crystal & space group & system & theory & CV per unit volume [MJ/(m³ K)] \\
\hline
Sr2BN2Br & R-3m & at 300 K & r²SCAN & 1.51 \\
Sr2GaNbO6 & #87 & temperature: 600 K & r²SCAN & 3.17 \\
P2O5 & Fdd2 & at 600 K & r²SCAN & 2.70 \\